DFT results

MgInAlS₄ (Imma)
functional: vdW-DF3-opt2
magnetic moment: 0.00 μB per formula unit

SmCu₄Ag (F4̄3m)
functional: r²SCAN
remark: 4f moments left out
magnetic moment: 0.00 μB per formula unit

Y₄PtInGe₄ (C2/m)
functional: r²SCAN
magnetic moment: 0.43 μB per formula unit

KV₄O₁₀ (Cmcm)
functional: HSEsol
magnetic moment: 0.20 μB per formula unit

Ba3FeTa2O9 (P-3m1)
functional: AM05
remark: other calculations of this phase find no net moment
magnetic moment: 4.00 μB per formula unit

Eu₄Sb₂O (I4/mmm)
functional: PBEsol+SOC
magnetic moment: 27.81 μB per formula unit

Pb(SCN)Cl (Pnma)
functional: r²SCAN
magnetic moment: 0.00 μB per formula unit

TaCl₃ (C2/m)
functional: PBE+D3
magnetic moment: 0.00 μB per formula unit

BaTh₂GeNb₂O₁₂ (C2/c)
functional: r²SCAN
magnetic moment: 0.00 μB per formula unit

ScTaO4 (I41/a)
functional: r2SCANh
magnetic moment: 0.00 μB per formula unit

Sr₃PdO₄ (Pbam)
functional: r²SCAN
magnetic moment: 0.00 μB per formula unit

CoAgAl₂ (P4/mmm)
functional: LDA
remark: other calculations of this phase find no net moment
magnetic moment: 0.50 μB per formula unit

TmMnGe (Pnma)
functional: r²SCAN
remark: 4f moments left out
magnetic moment: 0.00 μB per formula unit

NbIrP (Pnma)
functional: r²SCAN
magnetic moment: 0.00 μB per formula unit

Sc₃MgIn (Cmcm)
functional: r²SCAN
magnetic moment: 0.79 μB per formula unit

Mg₂RhAs (P6₃/mmc)
functional: r²SCAN
magnetic moment: 0.00 μB per formula unit

Hf2NiH2 (I4/mmm)
functional: r²SCAN
remark: the magnetic order is undecided
magnetic moment: 0.00 μB per formula unit

Cs₂CrCl₆ (Fm3̄m)
functional: r2SCAN+rVV10
remark: the magnetic order is undecided
magnetic moment: 0.00 μB per formula unit

Fe₂Al (P3̄m1)
functional: PBEsol
magnetic moment: 4.12 μB per formula unit

MnAu3(IO3)6 (P-1)
functional: r²SCAN
remark: the magnetic order is undecided
magnetic moment: 4.00 μB per formula unit

BeSe (P42/mnm)
functional: r2SCAN+rVV10
magnetic moment: 0.00 μB per formula unit

Bi₂P₄O₁₃ (C2/c)
functional: r²SCAN
magnetic moment: 0.00 μB per formula unit

FeCoSi (P3m1)
functional: PBEsol
magnetic moment: 2.83 μB per formula unit

B2F4 (P21/c)
functional: rev-vdW-DF2
magnetic moment: 0.00 μB per formula unit